We ran HSE06 on a native Hf interstitial (Hf_i) in lithium metahafnate (Li2HfO3) in C2/c, No. 15 (remark: further charges may be stable) and found that its E(4+/2+) - E_VBM is 4.74 eV, its E_CBM - E(4+/2+) is 1.28 eV, its E(2+/0) - E_VBM is 5.32 eV, its E_CBM - E(2+/0) is 0.70 eV, its E(0/−) - E_VBM is 5.78 eV and its E_CBM - E(0/−) is 0.23 eV.